Formula; Symmetry; Functional; Remark; Density [g cm⁻³]
AgZn3Ga12; C2/m, monoclinic; DFT (r2SCAN); elastically unstable; 6.75